Simulation summary

compound; space group; functional; result
NbMn4Al; F-43m; r2SCAN; "plasma frequency 2.51 eV; rms Fermi velocity 1.95 ×10⁵ m/s; resistivity times mean free path 16.4 ×10⁻¹⁶ Ω m²"
Sr2Zn5Sn3; Ibam; r2SCAN; "plasma frequency 3.60 eV; rms Fermi velocity 6.26 ×10⁵ m/s; resistivity times mean free path 26.3 ×10⁻¹⁶ Ω m²; lowest plasma frequency 2.77 eV; highest plasma frequency 3.97 eV; resistivity times mean free path along best axis 22.5 ×10⁻¹⁶ Ω m²"
CaBi3; Cmcm, No. 63; r2SCAN+rVV10; "plasma frequency 5.52 eV; rms Fermi velocity 8.21 ×10⁵ m/s; resistivity times mean free path 15.8 ×10⁻¹⁶ Ω m²; lowest plasma frequency 4.54 eV; highest plasma frequency 5.95 eV; resistivity times mean free path along best axis 13.5 ×10⁻¹⁶ Ω m²"
BaCaNi; P2_1/m, No. 11; r2SCAN+rVV10; "plasma frequency 1.88 eV; rms Fermi velocity 2.89 ×10⁵ m/s; resistivity times mean free path 44.4 ×10⁻¹⁶ Ω m²; lowest plasma frequency 1.76 eV; highest plasma frequency 2.02 eV; resistivity times mean free path along best axis 38.5 ×10⁻¹⁶ Ω m²"